Simulation summary

We ran r2SCAN meta-GGA on Ba4PdGa (space group C2/c) and found that its E_hull is 54 meV/atom, its cohesion energy is 2.86 eV atom⁻¹, its DOS at the Fermi level is 0.55 per eV per atom, its Sommerfeld constant without mass enhancement is 7.80 mJ/(mol K²) and its ρ is 4.82 g/cm^3. We ran r2SCAN meta-GGA on cubic Ba3Ir4Ge4 (barium iridium germanide) (space group I-43m, no. 217) and found that its E_hull is 80 meV/atom, its cohesion energy is 5.16 eV atom⁻¹, its DOS at the Fermi level is 0.57 per eV per atom, its Sommerfeld constant without mass enhancement is 14.7 mJ/(mol K²), its ρ is 10.05 g/cm^3 and its DFT+SOC formation energy is -0.596 eV atom⁻¹. When Sr13Al6Si8O (space group C2/m) is calculated with r2SCAN meta-GGA, the E_hull is 5 meV/atom, the cohesion energy is 3.70 eV atom⁻¹, the DOS at the Fermi level is 0.23 per eV per atom, the Sommerfeld constant without mass enhancement is 15.4 mJ/(mol K²) and the ρ is 3.24 g/cm^3. When NbFeGe (space group P-62m) is calculated with r2SCAN meta-GGA, the E_hull is 19 meV/atom, the cohesion energy is 5.34 eV atom⁻¹, the DOS at the Fermi level is 0.52 per eV per atom, the Sommerfeld constant without mass enhancement is 3.66 mJ/(mol K²) and the ρ is 8.36 g/cm^3. When tetragonal intermetallic Ti3NbRh2 (space group P4/mmm, no. 123) is calculated with r2SCAN meta-GGA, the E_hull is 41 meV/atom, the cohesion energy is 5.80 eV atom⁻¹, the DOS at the Fermi level is 0.71 per eV per atom, the Sommerfeld constant without mass enhancement is 10.08 mJ/(mol K²) and the ρ is 7.88 g/cm^3. When B2 RuGa (space group Pm-3m) is calculated with PET-OMAD-S (machine-learned potential), the direction-averaged CLTE at room temperature is 10.59 10⁻⁶/K, the average Grüneisen parameter at room temperature is 2.241, the heat capacity at constant pressure (300 K) is 48.04 J/(mol K) and the standard entropy at 298.15 K is 64.54 J/(mol K). When orthorhombic Ba2Sb3 (barium antimonide) (space group Immm, no. 71) is calculated with r2SCAN+rVV10, the E_hull is 39 meV/atom, the cohesion energy is 3.59 eV atom⁻¹, the DOS at the Fermi level is 0.41 per eV per atom, the Sommerfeld constant without mass enhancement is 4.85 mJ/(mol K²), the ρ is 5.95 g/cm^3 and the DFT+SOC formation energy is -1.021 eV atom⁻¹. We ran r2SCAN meta-GGA on hexagonal intermetallic CaAu2Al (space group P63/mmc, no. 194) and found that its E_hull is 40 meV/atom, its cohesion energy is 3.84 eV atom⁻¹, its DOS at the Fermi level is 0.35 per eV per atom, its Sommerfeld constant without mass enhancement is 3.28 mJ/(mol K²), its ρ is 9.22 g/cm^3 and its DFT+SOC formation energy is -0.724 eV atom⁻¹. We ran r2SCAN meta-GGA on cubic intermetallic Y4Ir7Ga6 (space group Im-3m, no. 229) and found that its E_hull is 8 meV/atom, its cohesion energy is 5.74 eV atom⁻¹, its DOS at the Fermi level is 0.47 per eV per atom, its Sommerfeld constant without mass enhancement is 18.7 mJ/(mol K²), its ρ is 12.02 g/cm^3 and its DFT+SOC formation energy is -0.829 eV atom⁻¹. When monoclinic V3RhC (vanadium rhodium carbide) (space group C2/m, no. 12) is calculated with r2SCAN meta-GGA, the E_hull is 113 meV/atom, the cohesion energy is 5.82 eV atom⁻¹, the DOS at the Fermi level is 0.83 per eV per atom, the Sommerfeld constant without mass enhancement is 9.75 mJ/(mol K²) and the ρ is 7.38 g/cm^3. When rhombohedral AuGaS2 (gold gallium sulfide) (space group R-3m, no. 166) is calculated with r2SCAN meta-GGA, the standard entropy at 298.15 K is 132.96 J/(mol K). When FrLuMo2O8 (space group P-3m1) is calculated with r2SCAN+U, the vibrational entropy at 50 K is 61 J/(mol K), the vibrational entropy at 100 K is 137 J/(mol K), the vibrational entropy at 200 K is 254 J/(mol K), the vibrational entropy at 298 K is 341 J/(mol K), the vibrational entropy at 600 K is 518 J/(mol K) and the vibrational entropy at 1000 K is 662 J/(mol K).